First-principles data

Cd2OSe (I-42d) / hybrid DFT (HSE06) / magnetic moment per formula unit: 0.00 μB
NaAuS2 (C2/m, #12) / hybrid DFT (HSE06) / magnetic moment per formula unit: 0.00 μB